| crystal | symmetry | case | theory | paramagnetic gap from the DMFT optics calculation [eV] | reflectivity at 5000 nm (DMFT) [%] | DMFT-calculated linear absorption coefficient for 5000 nm light [per μm] | DMFT optical conductivity integrated up to 0.5 eV, normalized to the band-structure value [%] | α_sol (flat surface, DMFT) [%] | DMFT luminous transmittance of a 10 nm thick metallic film [%] |
|---|---|---|---|---|---|---|---|---|---|
| MgV2N3 | R-3m | double counting: following, bands: r2scan, kelvin: 600, wavelength: 5000 | r2SCAN+DMFT at 600 K with no U on the anions | 0.0 | 83 | 21.8 | 84 | 60 | 37 |